Within DFT-r2SCAN, Ca₃Co₄Ga₄ (I-43m, #217) is found to have a field gradient Vzz (Ca) of -5.31 ×10²¹ V/m², a field gradient's asymmetry (Ca) of 0.00, a quadrupole coupling size (Ca) of 5.24 MHz, a highest NQR line (Ca) of 1.12 MHz, a field gradient Vzz (Co) of -1.66 ×10²¹ V/m² and a field gradient's asymmetry (Co) of 0.38.

Within DFT-r2SCAN, Hf₂NZn (P6₃/mmc, #194) is found to have a field gradient Vzz (Hf) of 9.21 ×10²¹ V/m², a field gradient's asymmetry (Hf) of 0.00, a quadrupole coupling size (Hf) of 751 MHz, a highest NQR line (Hf) of 161 MHz, a field gradient Vzz (Zn) of -11.5 ×10²¹ V/m² and a field gradient's asymmetry (Zn) of 0.00.